DFT results

r²SCAN run on Cu4SBr3 in #31 finished: occupation n_3d per Cu atom = 9.7, Cu 3d-band center vs. EF (occupied states) = -1.66 eV, occupation n_3p per S atom = 5.0, S 3p-band center vs. EF (occupied states) = -3.61 eV, occupation n_4p per Br atom = 5.5, Br 4p-band center vs. EF (occupied states) = -4.44 eV
r2SCAN+U run on Ca2FeSbO6 in P21/c, at 600 K finished: lattice thermal conductivity (κl) along [100] = 3.3 W/mK, lattice thermal conductivity along the b axis = 3.2 W/mK, c-axis lattice thermal conductivity = 3.4 W/mK
PET-MAD-S 1.6 (machine-learned potential) run on FrGaTe2 in #194 finished: formation energy = -0.5 eV/atom
r2SCAN shifted to the HSE06 gap run on KThO(AsO4) in #15 finished: refractive index n (λ → ∞) = 1.71, ε∞ = 2.93, refractive index at 589 nm = 1.73, birefringence in the long-wavelength limit = 0.074, optical anisotropy Δn (589 nm) = 0.078, V-number = 50
r2SCAN+rVV10 run on a-Hf0.76Ta0.17Zr0.07Ox (remark: a learned potential made the glass; this method failed its lab check; its conductivities tend to be low) finished: Allen–Feldman κ at 100 K = 0.420 W/mK, Allen–Feldman κ at 150 K = 0.580 W/mK, Allen–Feldman κ at 200 K = 0.703 W/mK, Allen–Feldman κ at 250 K = 0.793 W/mK, Allen–Feldman κ at 400 K = 0.941 W/mK, Allen–Feldman κ at 500 K = 0.988 W/mK
r2SCAN+U run on PbMn2SnO8 in Cmmm, at 300 K finished: phonon frequency below which 50% of the heat is carried = 88 cm-1, phonon frequency below which 90% of the heat is carried = 263 cm-1
r²SCAN run on BaAuN in #15 finished: volumetric mass density = 8.372 g/cm3, ⟨dNN⟩ = 2.303 Å, cell parameter a = 15.75 Å, b-axis lattice constant = 5.716 Å, cell length c = 9.470 Å, cell angle beta (conventional cell) = 103.5 deg
r2SCAN+rVV10 with HSE06 band edges run on 2D heterostructure SrFI/HfSe3 (remark: this method failed a lab check: barrier for holes) finished: valence band offset of the bottom layer with respect to the top layer = 1.52 eV
r2SCAN with HSE06 band edges run on Al2Si2O7 in #15, Si self-interstitial (Si_i) finished: (0/2+) charge transition level above the VBM = 4.50 eV, (0/2+) charge transition level below the CBM = 2.68 eV, (-/0) charge transition level above the VBM = 4.98 eV, (-/0) charge transition level below the CBM = 2.20 eV, (2-/-) charge transition level above the VBM = 5.86 eV, (2-/-) charge transition level below the CBM = 1.33 eV
r²SCAN run on Zr12CuAl3 in #123 finished: unscreened Drude plasma energy = 3.06 eV, energy of the lowest-lying plasmon = 16.18 eV, quasi-static Q_LSPR (−ε1/ε2) at 633 nm = 0.20, solar absorptance at zero transmittance = 37 %, visible light transmittance of a 10 nm film = 21 %, width of the hyperbolic region = 0.00 eV
r²SCAN run on Ag2TiCl6 in #148 finished: theoretical min. direct gap = 1.760 eV
GGA-PBEsol run on ZrIrCuZn in #119 finished: mean atomic volume = 15 Å^3/atom
r²SCAN run on K2Al2Sb2O7 in #164 finished: in-plane (ab) hole effective mass = 7.9 mₑ, hole effective mass along the c axis = 1.4 mₑ
r²SCAN run on Sc2TiZnO in #123 finished: bulk modulus B0 = 117 GPa
HSE run on amorphous zinc-tin-oxygen (20 at.% Zn, 20 at.% Sn and 60 at.% O), O monovacancy (V_O) (remark: this method failed its lab check; a learned potential made the glass) finished: σ[ε(+1/0)] over sites, level referenced to the VBM = 0.15 eV, σ[ε(+2/0)] over sites, level referenced to the VBM = 0.31 eV
r2SCAN+rVV10 run on La4PTe3 in #139 finished: formation energy = -1.8 eV/atom
MACE-MPA-0 (machine-learned potential) run on Pb2LaTaO6 in #12 (remark: without LO-TO splitting) finished: highest phonon wavenumber at q = 0 (without LO–TO splitting) = 714 cm-1
r2SCAN+rVV10 run on TlInSiF6 in #225 finished: shear modulus G = 6 GPa, E-modulus = 16 GPa
r²SCAN run on HP2-SiS2(111) in #14, top layer S, then Si and 4 S finished: occupied surface-state energy relative to the VBM = 0.34 eV, mean of the two principal surface stresses (tension positive) = 0.0 N/m
an independent-particle absorption spectrum (r2SCAN+rVV10, shifted to HSE06's gap) run on Ga2GeTe4 in #79 finished: long-wavelength birefringence in the independent-particle approximation = 0.135, spread of the absorption onset energy E_onset between polarisations = 0.32 eV, zero-frequency IPA refractive index n(0) = 3.58, IPA optical dielectric constant = 12.81, theoretical maximum solar cell efficiency for a film 50 nm thick = 12.0 %, theoretical optical absorption edge minus bandgap = 0.57 eV
r²SCAN run on BaAu10Bi in #47 finished: shear modulus G = 26.4 GPa, E-modulus = 73.1 GPa, ν = 0.38, volumetric mass density = 14.9 g/cm3, hydrostatic bulk modulus = 105 GPa, elastic anisotropy index Aᵁ = 0.29
r²SCAN run on Cu2HfTeSeS in #12 finished: minimum Cu–S interatomic distance = 2.35 Å, minimum Cu–Se interatomic distance = 2.42 Å, minimum Hf–S interatomic distance = 2.50 Å, minimum Cu–Te interatomic distance = 2.57 Å
r2SCAN+U run on Na2Ni3Cl8 in #166 finished: absolute value of eQV_zz/h at the nickel nucleus = 5.72 MHz, highest-frequency Ni NQR line = 2.86 MHz
r²SCAN run on AgZnAsO4 in #82 finished: elastic stiffness C16 = 1.2 GPa
r2SCAN+rVV10 run on Cs2LiCdSb2 in #72, Mössbauer signal from 121Sb nuclei finished: isomer shift at Sb nuclei (InSb standard) = 0.23 mm/s, Sb Mössbauer quadrupole coupling constant e²qQ = 3.52 mm/s, principal component of the electric field gradient at the antimony site = -8.03 ×10²¹ V/m², η of the EFG at Sb = 0.51
r²SCAN run on Ca6Ag3Zn in P21/m finished: mean Bader charge on calcium atoms = 1.25 e, mean Bader charge on silver atoms = -1.92 e, mean Bader charge on zinc atoms = -1.73 e
r2SCAN+rVV10 run on K2RuBr4Cl2 in #12 finished: spacing between the uppermost valence band and the next one of like spin = 0.50 eV
r²SCAN run on TiPd5Si in P4/mmm finished: formation energy = -0.7 eV/atom
r2SCAN+rVV10 run on P63/mmc NiSb(0001) on Fm-3m Cu(111), fit 2 finished: minimum distance across the interface d_min = 2.29 Å
r²SCAN run on PmAlH6 in #166 finished: formation energy = -0.4 eV/atom
r²SCAN run on Ga2SeS2 in #44, at T = 300 K finished: cubic-to-harmonic force ratio in percent at classical thermal displacements = 18, percentage share of four-phonon interactions in the scattering of heat-conducting phonons = 17, percentage of κ_lat carried by phonon coherences = 1
r²SCAN run on Ca2Pb3O8 in R-3m finished: strain ε of the best symmetry-retaining coincidence lattice with 4H-SiC(0001) = 5.9 %, MCIA on 4H-SiC(0001) (mismatch ≤ 2%) = 246 Å², misfit strain for the best simple symmetry-preserving match to 4H-SiC(0001) = 5.9 %, lattice mismatch strain on 4H-SiC(0001) (best simple match) = 5.9 %